Simulation summary

tetragonal PdO
functional: HSE06 + SOC
electron mass in the lightest direction: 0.85 m_e
electron mass in the heaviest direction: 1.9 m_e
electron density of states mass: 1.5 m_e
effective density of conduction states at 300 K: 4.6e+19 per cm³
hole mass: 0.86 m_e
hole mass in the lightest direction: 0.67 m_e

Hg2CdSe2S (space group Cmc21)
functional: HSE06 + SOC
electron mass in the lightest direction: 0.065 m_e
electron mass in the heaviest direction: 0.067 m_e
electron density of states mass: 0.060 m_e
effective density of conduction states at 300 K: 3.7e+17 per cm³
hole mass: 0.94 m_e
hole mass in the lightest direction: 0.80 m_e